DFT results

Calculations on C40 vanadium disilicide (P6422, no. 181) with r2SCAN0 yield a total magnetic moment of 0.29 μB/formula unit.
With HSE06, we obtain for BaIn2PoO6 (R3) a total magnetic moment of 0.00 μB/formula unit.